Calculated properties

C$_{5}$H$_{3}$ClN$_{2}$O$_{2}$ (P1) by vdW-DF3-opt1 → calculated minimum direct energy gap 2.587 eV
amorphous Ge50Si20S30 by r2SCAN+rVV10 (remark: a learned potential made the glass; this method failed its lab check; its conductivities tend to be low) → vibrational thermal conductivity at 600 K in the Allen–Feldman model 0.318 W/m-K
InGa2Te3 (C2/m), N on Te's site, site 4i at 0.15 0 0.05 by HSE → ε(+/0) − E$_{v}$ 0.21 eV, E$_{c}$ − ε(+/0) 1.40 eV, ε(0/-) − E$_{v}$ 0.24 eV, E$_{c}$ − ε(0/-) 1.38 eV
Mg4IrPdGe2 (P-6m2) by r²SCAN → real part of the dielectric function at 633 nm 2.5, imaginary dielectric function ε$_{2}$(633 nm) 21
ScTeSe4 (C2/m) by r2SCAN+rVV10 → bulk modulus 36 GPa
AgCuF3 (P-1), neutral Ag vacancy, site 2i at 0.46 0.01 0.75, Ag-rich by r²SCAN → formation energy 1.04 eV
platinum diselenide (0001) [P$\bar{3}$m1] on top of titanium trisulfide (10$\bar{1}$) [P2$_{1}$/m] by r2SCAN+rVV10 (remark: this method failed a lab check: work of separation) → ideal work of separation (W$_{sep}$) 0.33 J/m^2
fresnoite-type Ba$_{2}$TiGe$_{2}$O$_{8}$ (P4bm) by HSE → calculated E$_{g}$ (direct) 5.67 eV, calculated electronic band gap E$_{g}$ with SOC included 5.62 eV
hafnium dihydride (101) [I4/mmm] on top of zirconia(100) [Pca2$_{1}$] by r2SCAN+rVV10 → shortest interatomic distance across the interface 2.09 Å, interface dipole -0.506 eV
V$_{2}$PtC (vanadium platinum carbide) (P6$_{3}$/mmc), (0001) surface by r²SCAN → γ$_{surf}$ 2.31 J/m^2
Ba$_{2}$PdCrO$_{6}$ (barium palladium chromium oxide) (P$\bar{3}$m1) by r²SCAN → band gap pressure coefficient -11.2 meV/GPa, calculated slope of E$_{g}$ versus the natural logarithm of volume 1.00 eV, calculated slope of the minimum direct gap vs. ln(V/V$_{0}$) 1.00 eV, d(log moment)/d(log volume) 0.09, bulk modulus of elasticity 88.8 GPa
BaSn$_{2}$O$_{3}$ (barium tin oxide) (Imma), hole carriers by r2SCAN + SOC (remark: The undoped crystal's own electrons and holes change the coefficient by 10 μV/K or more up to 10¹⁸ per cm³ at 900 K, and the second set's often at heavier doping and lower temperature too. Those values hang on the gap, and on giving electrons and holes the same relaxation time. r2SCAN usually makes a gap too narrow. HSE06 gives these bands a gap of 1.28 eV) → (PF/τ)_max (300 K) 8.3 ×10¹⁰ W/(m K² s), (PF/τ)_max (600 K) 21 ×10¹⁰ W/(m K² s), (PF/τ)_max (900 K) 32 ×10¹⁰ W/(m K² s)
MgO (Fm-3m), interstitial H next to interstitial H by HSE → total spin moment for q = +2 0 Bohr magnetons, total spin moment for q = 0 0 Bohr magnetons, total spin moment for q = -2 0 Bohr magnetons
niobium monoboride (001) [Cmcm] on top of praseodymium oxytelluride (101) [I4/mmm] by r2SCAN+rVV10 (remark: this method failed a lab check: work of separation) → ideal work of separation (W$_{sep}$) 1.48 J/m^2
SrTeSe$_{2}$ (Pm) by HSE → calculated E$_{g}$ (direct) 1.49 eV, calculated electronic band gap E$_{g}$ with SOC included 1.33 eV, calculated minimum direct band gap with spin-orbit coupling 1.48 eV
FeZn$_{2}$ intermetallic (Cmcm), (110) surface, 10.2 Å film by GGA-PBEsol → electron work function 4.41 eV
K$_{2}$AcPuO$_{6}$ (potassium actinium plutonium oxide) (P2$_{1}$/c) by r2SCAN+U → per-atom electron population of the occupied Pu(6d) states 1.7, plutonium 6d band centre (filled states only, valence band top at zero) -2.89 eV, per-atom electron population of the occupied Pu(5f) states 4.7, plutonium 5f band centre (filled states only, valence band top at zero) -1.75 eV, per-atom electron population of the occupied O(2p) states 4.6, oxygen 2p band centre (filled states only, valence band top at zero) -1.71 eV
Sr15Cu8MgIr8O48 (P1) by r2SCAN+U → rigidity modulus 53 GPa, Young's modulus of elasticity 139 GPa
BaPbBe$_{2}$F$_{8}$ (barium lead beryllium fluoride) (C2/m) by r2SCAN shifted to the HSE06 gap → long-wavelength refractive index 1.52, optical dielectric constant 2.31, 589 nm refractive index 1.53, birefringence Δn at long wavelengths 0.027, birefringence at 589 nm 0.027, Abbe's number 61
CuSbTe (C2/m) by r2SCAN+rVV10 → cell volume per atom 27.9 Å3/atom
Ti3C2P (P63/mmc) by linear response in r2SCAN → electron-phonon interaction constant λ 0.37
C$_{8}$H$_{8}$CuN$_{2}$O$_{6}$ (P2$_{1}$/c) by r2SCAN+rVV10 → bulk modulus 15 GPa
MnTe2 (Cmce), -0.8% biaxial strain in the (001) plane by rev-vdW-DF2 → total magnetic moment per atom 0.90 μB/atom
Ag2CdGeTe2Se2 (C2), F on Te's site by HSE → ε(+/0) − E$_{v}$ 0.79 eV, E$_{c}$ − ε(+/0) 0.01 eV